Computed values

According to PBEsol, C4 Ti3 W1 (No. 166) has a unit-cell volume (hexagonal axes) of 239.1 Å³ and a number of formula units Z of 3.
At the PBEsol level, Cu3Au-type Cu3Pt shows a unit-cell volume (Z = 1) of 49.69 Å³.
At the PET-OMat-S (machine-learned potential) level, Nb1 Si2 Zr1 (No. 11) shows a unit-cell volume of 132.7 Å³ and a number of atoms in the cell of 8.
According to PBEsol, Mn2B (I4/mcm) has a unit-cell volume (12 atoms) of 102.0 Å³.
According to LDA, Be6 Cd1 Hg1 S8 (No. 216) has a unit-cell volume of 1039 Å³ and a number of atoms in the cell of 64.
According to revPBE, CaF2 (Fm-3m) has a unit-cell volume of 174.4 Å³ and a number of formula units Z of 4.
According to MACE-MPA-0+D3(BJ) (machine-learned potential), CuPt-ordered Ga2PAs has a unit-cell volume (hexagonal axes) of 258.1 Å³, a number of atoms in the cell of 12 and a volume per atom of 21.50 Å³.
At the r2SCAN+U level, F3 Fe5 O7 (No. 31) shows a unit-cell volume of 317.7 Å³ and a number of formula units Z of 2.
At the TM level, Au2 In1 Y1 (No. 139) shows a unit-cell volume of 164.0 Å³ and a number of formula units Z of 2.
According to r2SCAN, orthoferrosilite (FeSiO3) has a unit-cell volume of 876.0 Å³, a number of atoms in the cell of 80 and a volume per atom of 10.95 Å³.
At the PBEsol level, RuCu3Al3 (R3m) shows a unit-cell volume (hexagonal axes, 21 atoms) of 278.6 Å³ and a volume per atom of 13.27 Å³.
At the r2SCAN+rVV10 level, LiAl (Pm-3m) shows a unit-cell volume of 30.42 Å³ and a number of formula units Z of 1.
At the PBEsol level, Hf3 S8 Zr1 (No. 1) shows a unit-cell volume of 230.5 Å³ and a number of formula units Z of 1.
At the PET-MAD-S 1.6 (machine-learned potential) level, PbCdSe2 (Pmn21) shows a unit-cell volume (Z = 2) of 226.8 Å³.
At the PBE+D3(BJ) level, Ga1 In1 Se2 (No. 164) shows a unit-cell volume of 215.4 Å³, a number of formula units Z of 2 and a volume per atom of 26.93 Å³.
According to MACE-MPA-0 (machine-learned potential), Nb4 Si3 W1 (No. 140) has a unit-cell volume (Z = 4) of 505.2 Å³ and a volume per atom of 15.79 Å³.
According to HSE06, ZnGa2SnO6 (R3) has a unit-cell volume (hexagonal axes) of 314.5 Å³, a number of formula units Z of 3 and a volume per atom of 10.48 Å³.
At the SevenNet-0 (machine-learned potential) level, SnGe2C3Si2 (P1) shows a unit-cell volume (Z = 1) of 114.1 Å³ and a volume per atom of 14.26 Å³.
At the PBE+U level, Ca1 Hf1 O8 V2 (No. 119) shows a unit-cell volume (24 atoms) of 309.4 Å³.
At the PBEsol level, Sb4Se3Te3 (P-1) shows a unit-cell volume of 288.6 Å³ and a number of atoms in the cell of 10.
According to vdW-DF3-opt2, Cs2In2As2O (C2/m) has a unit-cell volume (14 atoms) of 412.7 Å³ and a volume per atom of 29.48 Å³.
According to rev-vdW-DF2, Ga1 S1 (No. 63) has a unit-cell volume of 348.8 Å³, a number of formula units Z of 8 and a volume per atom of 21.80 Å³.
At the HSE06 level, Cd2Ge2AsP3 (C2) shows a unit-cell volume of 370.4 Å³ and a number of formula units Z of 2.
At the r2SCAN level, pyrochlore Lu2Ru2O7 shows a unit-cell volume of 1016 Å³ and a number of atoms in the cell of 88.